DFT results

1. MoSb2 [Pnnm]: PET-OMat-S (machine-learned potential) conventional cell volume 147.1 Å³, number of atoms in the cell 6, volume per atom 24.51 Å³
2. C10H14MgN4O8 [P-1]: r2SCAN+D3(BJ) conventional cell volume (Z = 1) 337.6 Å³, volume per atom 9.123 Å³
3. PbCl2 [P42/mnm]: LAK conventional cell volume (6 atoms) 208.5 Å³, volume per atom 34.75 Å³
4. YScAl2N4 [Pmmm]: LDA conventional cell volume (Z = 1) 85.51 Å³
5. B1 hafnium mononitride: PBEsol (remark: doubtful) conventional cell volume 91.54 Å³, number of atoms in the cell 8
6. lithium bismuthate [R3c]: SevenNet-l3i5 (machine-learned potential) conventional cell volume (hexagonal axes) 367.7 Å³, number of formula units Z 6
7. Zr2VCo2Cu [P1]: PBEsol conventional cell volume (12 atoms) 170.3 Å³, volume per atom 14.19 Å³
8. W3MoO12 [P4mm]: PBE conventional cell volume 228.1 Å³, number of formula units Z 1, volume per atom 14.25 Å³
9. CdCl2-type cobalt dichloride [R-3m]: HSE06+D3 (remark: D3 may have made this false) conventional cell volume (hexagonal axes, Z = 3) 184.7 Å³
10. Li3CeBi2 [P-3m1]: PBEsol conventional cell volume 138.1 Å³, number of formula units Z 1
11. VTiRh6 [P4/mmm]: PBEsol conventional cell volume (Z = 1) 107.7 Å³, volume per atom 13.47 Å³
12. Ag9Au [P4/m]: EAM (force field) conventional cell volume 170.1 Å³, number of atoms in the cell 10
13. ordered ReSe0.75Te1.25 [Pm]: rev-vdW-DF2 conventional cell volume 282.3 Å³, number of atoms in the cell 12
14. silicon dioxide [P6_522]: PBE conventional cell volume 331.4 Å³, number of formula units Z 6
15. manganese tris(metaphosphate) [P2_12_12_1]: r2SCAN+U conventional cell volume 612.0 Å³, number of formula units Z 4
16. ordered ScSe0.2S0.8 [Immm]: r2SCAN conventional cell volume (20 atoms) 364.0 Å³, volume per atom 18.20 Å³
17. LaCoP [I4_1md]: PBEsol conventional cell volume 218.1 Å³, number of atoms in the cell 12
18. Zr3Cu4Si4 [Immm]: r2SCAN conventional cell volume 326.9 Å³, number of formula units Z 2
19. Ca2Ga3Al [Cm]: BEEF-vdW conventional cell volume 265.2 Å³, number of formula units Z 2
20. Sc6Ru3Ir2 [Immm]: HSE06 conventional cell volume (Z = 2) 388.2 Å³
21. Cu2HgBeO5 [P2]: r2SCAN+rVV10 conventional cell volume (72 atoms) 736.6 Å³
22. Ag2CdSiS4 [I-42m]: r2SCAN conventional cell volume (Z = 2) 356.3 Å³
23. BeAg2GeS4 [I-42m]: PBEsol conventional cell volume (Z = 2) 307.0 Å³, volume per atom 19.18 Å³
24. SnMg4O5 [I4/mmm]: MACE-MPA-0 (machine-learned potential) conventional cell volume 232.8 Å³, number of formula units Z 2
25. HgHfI6 [R-3]: SevenNet-0+D3(BJ) (machine-learned potential) conventional cell volume (hexagonal axes) 883.2 Å³, number of formula units Z 3, volume per atom 36.80 Å³
26. Mg2Cd4Se2S3Te [Cm]: r2SCAN conventional cell volume (Z = 2) 653.4 Å³
27. Zr2S4Br3Cl [P1]: SevenNet-l3i5+D3(BJ) (machine-learned potential) conventional cell volume 249.3 Å³, number of formula units Z 1, volume per atom 24.93 Å³
28. niobium diarsenide [C2/m]: PBEsol conventional cell volume (12 atoms) 212.6 Å³
29. scheelite-type RbO4I: SevenNet-0 (machine-learned potential) conventional cell volume (24 atoms) 496.8 Å³
30. tantalum tetratelluride [P4/mcc]: PBEsol conventional cell volume (10 atoms) 287.9 Å³, volume per atom 28.79 Å³
31. Sr3Mg2Sb4 [C2/m]: MACE-MPA-0 (machine-learned potential) conventional cell volume 584.1 Å³, number of atoms in the cell 18
32. TlCdSbBr6 [P312]: PET-OMAD-S (machine-learned potential) conventional cell volume 313.0 Å³, number of formula units Z 1, volume per atom 34.77 Å³